{"formula": "MnUO4", "sg": "No. 74", "case": "at T = 600 K", "xc": "r²SCAN+U", "lattice thermal conductivity (a) [W/(m K)]": 3.7, "lattice thermal conductivity (b) [W/(m K)]": 4.2, "lattice thermal conductivity (c) [W/(m K)]": 2.6}
{"formula": "Ti8C5", "sg": "No. 166", "case": "at T = 600 K", "xc": "DFT-r2SCAN", "remark": "metallic, and in good metals electrons carry most of the heat; by r2SCAN, their part is 17 W/(m K) at 300 K; the lattice part leaves out scattering by electrons, so may be too high", "lattice thermal conductivity [W/(m K)]": 19, "isotopically pure lattice thermal conductivity [W/(m K)]": 20, "lattice thermal conductivity in 100 nm grains [W/(m K)]": 11, "lattice thermal diffusivity [mm²/s]": 6.2, "isochoric heat capacity [MJ/(m³ K)]": 3.07, "heat capacity weighted anharmonic linewidth percent of frequency": 1.1}
{"formula": "BaCuMgF7", "sg": "No. 14", "case": "at T = 600 K", "xc": "DFT-r2SCAN", "lattice thermal conductivity (a) [W/(m K)]": 1.3, "lattice thermal conductivity (b) [W/(m K)]": 1.5, "lattice thermal conductivity (c) [W/(m K)]": 1.5}
{"formula": "alpha-B6O", "case": "at T = 600 K", "xc": "DFT-r2SCAN", "lattice thermal conductivity [W/(m K)]": 77, "isotopically pure lattice thermal conductivity [W/(m K)]": 84, "lattice thermal conductivity in 100 nm grains [W/(m K)]": 35, "lattice thermal diffusivity [mm²/s]": 18, "isochoric heat capacity [MJ/(m³ K)]": 4.31, "heat capacity weighted anharmonic linewidth percent of frequency": 0.37}
{"formula": "In7S10", "sg": "R32", "case": "at 300 K", "xc": "r²SCAN+rVV10", "lattice thermal conductivity [W/(m K)]": 1.2, "isotopically pure lattice thermal conductivity [W/(m K)]": 1.2, "lattice thermal conductivity in 100 nm grains [W/(m K)]": 0.74, "lattice thermal diffusivity [mm²/s]": 0.82, "isochoric heat capacity [MJ/(m³ K)]": 1.44, "heat capacity weighted anharmonic linewidth percent of frequency": 2.2}
{"formula": "CuAlSeS", "sg": "No. 9", "case": "at T = 300 K", "xc": "DFT-r2SCAN", "lattice thermal conductivity [W/(m K)]": 5.7, "isotopically pure lattice thermal conductivity [W/(m K)]": 5.8, "lattice thermal conductivity in 100 nm grains [W/(m K)]": 2.4, "lattice thermal diffusivity [mm²/s]": 3.1, "isochoric heat capacity [MJ/(m³ K)]": 1.86, "heat capacity weighted anharmonic linewidth percent of frequency": 2.4}
{"formula": "ZnV2O6", "sg": "No. 2", "case": "at T = 300 K", "xc": "DFT-r2SCAN", "lattice thermal conductivity (a) [W/(m K)]": 3.2, "lattice thermal conductivity (b) [W/(m K)]": 3.2, "lattice thermal conductivity (c) [W/(m K)]": 3.5}
{"formula": "ZnNi2F6", "sg": "P42/mnm", "case": "at 300 K", "xc": "r²SCAN+U", "lattice thermal conductivity (a) [W/(m K)]": 9.6, "lattice thermal conductivity (b) [W/(m K)]": 9.6, "lattice thermal conductivity (c) [W/(m K)]": 13}
{"formula": "ScIn(PO4)2", "sg": "No. 119", "case": "at T = 600 K", "xc": "DFT-r2SCAN", "lattice thermal conductivity [W/(m K)]": 4.9, "isotopically pure lattice thermal conductivity [W/(m K)]": 4.9, "lattice thermal conductivity in 100 nm grains [W/(m K)]": 4.1, "lattice thermal diffusivity [mm²/s]": 1.5, "isochoric heat capacity [MJ/(m³ K)]": 3.34, "heat capacity weighted anharmonic linewidth percent of frequency": 3.0}
{"formula": "La3Cu3Bi4", "sg": "I-43d", "case": "at 600 K", "xc": "r²SCAN+rVV10", "lattice thermal conductivity [W/(m K)]": 1.3, "isotopically pure lattice thermal conductivity [W/(m K)]": 1.4, "lattice thermal conductivity in 100 nm grains [W/(m K)]": 1.1, "lattice thermal diffusivity [mm²/s]": 0.81, "isochoric heat capacity [MJ/(m³ K)]": 1.64, "heat capacity weighted anharmonic linewidth percent of frequency": 2.4}
{"formula": "Mg2GaPN4", "sg": "Pmn21", "case": "at 300 K", "xc": "DFT-r2SCAN", "lattice thermal conductivity (a) [W/(m K)]": 47, "lattice thermal conductivity (b) [W/(m K)]": 33, "lattice thermal conductivity (c) [W/(m K)]": 50}
{"formula": "BaGd2PtO5", "sg": "No. 127", "case": "at T = 300 K", "xc": "DFT-r2SCAN", "lattice thermal conductivity (a) [W/(m K)]": 2.7, "lattice thermal conductivity (b) [W/(m K)]": 2.7, "lattice thermal conductivity (c) [W/(m K)]": 3.7}
{"formula": "CaZrO3", "sg": "R3c", "case": "at 600 K", "xc": "DFT-r2SCAN", "lattice thermal conductivity (a) [W/(m K)]": 4.5, "lattice thermal conductivity (b) [W/(m K)]": 4.5, "lattice thermal conductivity (c) [W/(m K)]": 4.2}
{"formula": "BaMnSi2S6", "sg": "No. 15", "case": "at T = 600 K", "xc": "DFT-r2SCAN", "lattice thermal conductivity (a) [W/(m K)]": 0.77, "lattice thermal conductivity (b) [W/(m K)]": 0.64, "lattice thermal conductivity (c) [W/(m K)]": 1.1}
{"formula": "K2NiF4-type K2ZnF4", "case": "at T = 300 K", "xc": "DFT-r2SCAN", "lattice thermal conductivity [W/(m K)]": 2.1, "isotopically pure lattice thermal conductivity [W/(m K)]": 2.1, "lattice thermal conductivity in 100 nm grains [W/(m K)]": 1.8, "lattice thermal diffusivity [mm²/s]": 0.85, "isochoric heat capacity [MJ/(m³ K)]": 2.47, "heat capacity weighted anharmonic linewidth percent of frequency": 7.2}
{"formula": "TiS", "sg": "P-6m2", "case": "at 300 K", "xc": "DFT-r2SCAN", "remark": "metallic, and in good metals electrons carry most of the heat; the lattice part leaves out scattering by electrons, so may be too high", "lattice thermal conductivity (a) [W/(m K)]": 54, "lattice thermal conductivity (b) [W/(m K)]": 54, "lattice thermal conductivity (c) [W/(m K)]": 89, "experiment": "TiS (α): thermal conductivity = 4.81 W/(m K)"}